| Compound | Symmetry | Functional | Frequency ω of the strongest infrared-active mode [1/cm] | Absolute infrared intensity of the most intense band [km/mol] | Summed IR intensity ΣI_IR [km/mol] | Highest longitudinal-optic (LO) polar mode frequency [1/cm] |
|---|---|---|---|---|---|---|
| gallium(II) sulfide | R3m | r2SCAN+rVV10 and r2SCAN | 296 | 433 | 496 | 366 |
| GaRhO3 | R-3 | r²SCAN | 530 | 1604 | 3431 | 673 |
| cesium peroxide | Immm | r2SCAN+rVV10 and r2SCAN | 192 | 276 | 744 | 287 |
| PtSi3As2 | P1 | r²SCAN | 432 | 151 | 1251 | 465 |